crystal	symmetry	method	volume [Å³ per atom]
La<sub>2</sub>IrSi	Pmc2<sub>1</sub>, orthorhombic	r2SCAN meta-GGA	25.1